First-principles data

compound & space group & functional & result \\
\hline
NpCdK2Se4 & P2/m & HSE & computed direct gap E_g^dir 2.03 eV \\
BaAl2Sb2O7 & R32 & HSE & computed direct gap E_g^dir 4.73 eV; bandgap calculated with spin–orbit coupling (SOC) 4.38 eV \\
MnHgKCl5 & C2/c & HSE & computed direct gap E_g^dir 3.11 eV; bandgap calculated with spin–orbit coupling (SOC) 3.09 eV \\
Al2SrSe2S2 & Cccm & GW (G0W0@r2SCAN) & computed direct gap E_g^dir 5.18 eV; Z factor at the valence band edge 0.79; quasiparticle renormalization factor Z at the CBM 0.83; bandgap calculated with spin–orbit coupling (SOC) 5.12 eV; computed direct gap E_g,dir with spin-orbit coupling included 5.14 eV \\